DFT results

According to r²SCAN+D4, alpha-HgI2 has a cell volume of 248.0 Å³ and a number of atoms in the cell of 6.
At the MACE-MPA-0 (machine-learned potential) level, SnZnCu2Se4 (C2, No. 5) shows a conventional cell volume of 383.2 Å³ and a number of formula units Z of 2.
At the r²SCAN0 level, Rb2LiAlF6 (P-3m1) shows a unit cell volume of 394.2 Å³ and a number of formula units Z of 3.
According to PET-OMat-S (machine-learned potential), NbN (P-62m, No. 189) has a conventional cell volume of 70.50 Å³, a number of atoms in the cell of 6 and a volume per atom of 11.75 Å³.
According to r2SCAN, Ga3Ti4 (Cmmm, No. 65) has a conventional cell volume of 218.0 Å³ and a number of atoms in the cell of 14.
At the r2SCAN level, AlBO3 (C2/c, No. 15) shows a conventional cell volume (Z = 24) of 916.8 Å³.
At the SevenNet-0 (machine-learned potential) level, NaCl shows a volume of the conventional unit cell (Z = 4) of 184.0 Å³.
According to r2SCAN, AlSiCN (P3m1, No. 156) has a cell volume of 41.56 Å³ and a number of formula units Z of 1.
According to LDA, AuBa (R-3m, No. 166) has a conventional cell volume (hexagonal axes, Z = 6) of 452.3 Å³ and a volume per atom of 37.69 Å³.
At the r2SCAN level, Rh3SmC (Pm-3m, No. 221) shows a conventional cell volume (Z = 1) of 73.10 Å³.
According to SevenNet-0 (machine-learned potential), La5BaO8 (I-4, No. 82) has a cell volume V (28 atoms) of 447.9 Å³.
According to PBEsol, GaBeFe6 (I41/amd, No. 141) has a unit cell volume (Z = 4) of 343.0 Å³ and a volume per atom of 10.72 Å³.